* tetragonal Cu1 Ta5 W4 (No. 123): r²SCAN Fermi-level DOS including spin-orbit effects 0.85 per eV per atom, E_coh with spin-orbit coupling 7.22 eV/atom